Bi3W2SbO12 (P1, #1) (temperature: 900, doping: 19) was studied in r²SCAN's bands with HSE06's correction to the gap (with spin-orbit coupling), where its computed band gap with spin-orbit coupling, negative for an overlap equals 2.71 eV.